DFT results

formula  symmetry  system  method  remark  result
orthorhombic SrSnO3 (strontium stannate)  Cmcm  Pb_{Sn}, 1 of 6 replaced  r2SCAN meta-GGA  -  substitution energy 2.60 eV
cubic Sr2CrNbO6  Fm-3m  -  r2SCAN+U  -  computed least direct gap 2.44 eV
monoclinic KLiCuBr3  C2/m  -  r2SCAN+rVV10  -  electron mass (at 6° from c) 0.34 m_e; electron mass (at 6° from the normal to the bc plane) 0.41 m_e; electron mass (along b) 0.42 m_e
orthorhombic TiMoNi6  Pmm2  -  r2SCAN meta-GGA  -  colour CIELAB (L*) 83; colour CIELAB (a*) 1; colour CIELAB (b*) -2; colour CIELAB (C*) 3
Ca2ThS4  Cmmm  -  M05  -  computed band gap 4.52 eV
tetragonal Mn3CoNi4  I4/mmm  -  DFT (PBEsol)  -  density of states within about 0.2 eV of the Fermi level 1.320 states/eV per atom; spin polarisation near the Fermi level 5.10 %; largest spin moment on one atom 2.660 μB
orthorhombic BaGaF5  P212121  Sn_{Ga}  r2SCAN with HSE06 band edges  -  zero phonon line (hole capture at charge -1) 5.59 eV; relaxation energy (hole capture at charge -1) 1.95 eV; mean phonon energy (hole capture at charge -1) 44 meV; lower bound on the Huang Rhys factor (hole capture at charge -1) 44.6; classical barrier to nonradiative capture (hole capture at charge -1) 1.70 eV; emission peak if radiative (hole capture at charge -1) 3.65 eV
orthorhombic Rh2CrSi  Cmcm  -  r2SCAN meta-GGA  -  field gradient Vzz (Si) 3.46 ×10²¹ V/m²; field gradient's asymmetry (Si) 0.57
monoclinic In6TeS3Se2  Cm  sheet, 1-layer  PET-OMAD-S+D3(BJ) (machine-learned potential)  -  cleavage energy 0.47 J/m2
monoclinic Fe2RhAl4  P2/m  -  r2SCAN meta-GGA  -  nearest neighbours (Fe–Al) 2.46 Å; nearest neighbours (Rh–Al) 2.51 Å
tetragonal Sc2Ti2Cu2O  I4/mmm  -  r2SCAN meta-GGA  the crystal is unstable  energy given off on taking up solid Mg 1.30 eV per Mg atom
tetragonal CrMn5Fe2  I4/mmm  v_{Cr}^×, 32 atoms/cell  r2SCAN meta-GGA  doubtful: the cell may not be fully relaxed  density of states within about 0.4 eV of the Fermi level 0.737 states/eV per atom
hexagonal SrPdAs  P-6m2  -  r2SCAN meta-GGA  -  absorption of a small sphere in water (400 to 700 nm) 27 μm²/μm³; absorption of a small sphere in water (700 to 1350 nm) 8.6 μm²/μm³
cubic NbFeCoIn  F-43m  -  r2SCAN + SOC  -  orbital moments (spins along c, Co) 0.064 μB; orbital moments (spins along a, Fe) 0.047 μB; orbital moments (spins along a, Co) 0.066 μB
orthorhombic Sr4CoRuO8  Cmmm  -  r2SCAN+U  -  electron mass (along a) 6.1 m_e; electron mass (along c) 6.4 m_e
Ba2CaSnS4  P2/m  holes  r2SCAN + SOC  -  Seebeck coefficient at 900 K (doping 1e+18 per cm³) 731 μV/K; Seebeck coefficient at 900 K (doping 1e+19 per cm³) 533 μV/K; Seebeck coefficient at 900 K (doping 1e+20 per cm³) 338 μV/K; Seebeck coefficient at 900 K (doping 1e+21 per cm³) 154 μV/K